Crystal & Case & Method & Remark & E$_{m}$ (3D) [eV] \\
\hline
zinc-blende BN & migration of the indium interstitial, q = +1 & HSE06 & this method missed its lab check & 6.43 \\